Tl2PdICl3 (space group Amm2); DFT-HSE06; computed energy band gap 1.6 eV
Ca5Sb2Te2 (space group C2/m); DFT-HSE06; computed energy band gap 1.1 eV
RuPdGaAl (space group F-43m); HSE03; computed energy band gap 0.0 eV
Fe2Ni8Si (space group C2/m); DFT-HSE06; computed energy band gap 0.0 eV